DFT results

trigonal Al2FeNi3 [P-3m1], double counting: fixed, bands: pbesol, kelvin: 600; PBEsol+DMFT at 600 K with a fixed double counting, paramagnetic; paramagnet's gap by DMFT: 0.0 eV; paramagnet's largest lasting local moment along one axis by DMFT: 2.41 μB; largest instantaneous local moment along one axis by DMFT: 2.64 μB
orthorhombic BCo [Pnma], double counting: fixed, bands: r2scan, kelvin: 600; r²SCAN+DMFT at 600 K with a fixed double counting, paramagnetic; paramagnet's gap by DMFT: 0.0 eV; mass enhancement by DMFT: 1.30 [measured: BCo (Pnma): band gap 0 eV (a metal, no gap)]
Rh5BeAl4 [P4/mmm]; PBEsol+DMFT at 600 K with a fixed double counting, paramagnetic; paramagnet's gap by DMFT: 0.0 eV; mass enhancement by DMFT: 1.10; electronic heat capacity coefficient γ by DMFT, per formula unit: 4.6 mJ/(mol K²); largest instantaneous local moment along one axis by DMFT: 1.12 μB; paramagnet's largest lasting local moment along one axis by DMFT: 0.03 μB
rhombohedral Mn3NiTaZr [R3m], double counting: fixed, bands: r2scan, kelvin: 600; r²SCAN+DMFT at 600 K with a fixed double counting, paramagnetic; paramagnet's gap by DMFT: 0.0 eV; paramagnet's largest lasting local moment along one axis by DMFT: 0.99 μB; largest instantaneous local moment along one axis by DMFT: 2.30 μB